First-principles data

r2SCAN+rVV10 with independent particles and HSE06's gap, at 450 nm predicts that β-TaON (gap: HSE06, wavelength: 450, thickness: 500) has a refractive index at 450 nm (for photon energies below the direct gap) of 2.94 and an optical birefringence at λ = 450 nm (provided ħω is below the direct bandgap) of 0.303.